First-principles data

(NH4)2Ni(H2P2O7)2·2H2O in P-1, No. 2 was studied in r2SCAN+U+rVV10, where its nearest neighbours (H–O) equals 0.98 Å, its nearest neighbours (N–H) equals 1.03 Å, its nearest neighbours (P–O) equals 1.50 Å and its nearest neighbours (Ni–O) equals 2.04 Å. Within r2SCAN, SrCa14La in P4/mmm is found to have a nearest neighbours (Ca–Ca) of 3.87 Å, a nearest neighbours (Ca–La) of 3.94 Å and a nearest neighbours (Sr–Ca) of 3.95 Å. Bi2MoO6 in Pbca was studied in r2SCAN, where its nearest neighbours (Mo–O) equals 1.88 Å and its nearest neighbours (Bi–O) equals 2.21 Å. Within r2SCAN+rVV10, KTaOBr4 in C2, No. 5 is found to have a nearest neighbours (Ta–O) of 1.83 Å, a nearest neighbours (Ta–Br) of 2.54 Å and a nearest neighbours (K–Br) of 3.29 Å. Within r2SCAN, Ca6MgNi in R-3m is found to have a nearest neighbours (Ca–Ni) of 2.68 Å and a nearest neighbours (Ca–Mg) of 3.79 Å. Tl2UPu2S6 in C2/m was studied in r2SCAN+rVV10, where its nearest neighbours (U–S) equals 2.71 Å, its nearest neighbours (Pu–S) equals 2.79 Å and its nearest neighbours (Tl–S) equals 3.22 Å. Within r2SCAN+U, PaZrMoO6 in P-31c, No. 163 is found to have a nearest neighbours (Zr–O) of 2.11 Å, a nearest neighbours (Pa–O) of 2.18 Å and a nearest neighbours (Mo–O) of 2.19 Å. Within r2SCAN, Tl2NpTa3O12 in R-3m, No. 166 is found to have a nearest neighbours (Ta–O) of 1.96 Å, a nearest neighbours (Np–O) of 2.01 Å and a nearest neighbours (Tl–O) of 3.00 Å. Within r2SCAN, HfFeZn2 in Cmcm, No. 63 is found to have a nearest neighbours (Zn–Zn) of 2.43 Å, a nearest neighbours (Fe–Zn) of 2.46 Å and a nearest neighbours (Hf–Fe) of 2.73 Å. Cs2YGaBr6 in P21/c was studied in r2SCAN+rVV10, where its nearest neighbours (Y–Br) equals 2.78 Å, its nearest neighbours (Ga–Br) equals 3.00 Å and its nearest neighbours (Cs–Br) equals 3.62 Å. CuNiCr4Se8 in F-43m, No. 216 was studied in r2SCAN, where its nearest neighbours (Ni–Se) equals 2.35 Å, its nearest neighbours (Cu–Se) equals 2.38 Å and its nearest neighbours (Cr–Se) equals 2.51 Å. Within r2SCAN, K3Tl(SO4)2 in P-3m1 is found to have a nearest neighbours (S–O) of 1.47 Å, a nearest neighbours (K–O) of 2.54 Å and a nearest neighbours (Tl–O) of 2.76 Å. Within r2SCAN+rVV10, La6BiSb2As3 in C2/m, No. 12 is found to have a nearest neighbours (La–As) of 3.10 Å, a nearest neighbours (La–Sb) of 3.24 Å and a nearest neighbours (La–Bi) of 3.27 Å. double perovskite Sr2ScOsO6 was studied in r2SCAN, where its nearest neighbours (Os–O) equals 1.96 Å, its nearest neighbours (Sc–O) equals 2.07 Å and its nearest neighbours (Sr–O) equals 2.57 Å. Within r2SCAN, TaCu5Au4 in P4/mmm, No. 123 is found to have a nearest neighbours (Cu–Au) of 2.65 Å and a nearest neighbours (Ta–Cu) of 2.68 Å. Within r2SCAN, SrPt2AlSn in P4/nmm is found to have a nearest neighbours (Pt–Al) of 2.55 Å, a nearest neighbours (Pt–Sn) of 2.67 Å and a nearest neighbours (Sr–Sn) of 3.40 Å.